{"formula": "Pb₂ZrTiO₆ (PZT 50/50)", "sg": "I4mm", "xc": "r2SCAN, static, by perturbation theory", "static d for like polarisations in the best direction [pm/V]": 13.93, "powder's static d [pm/V]": 11.77}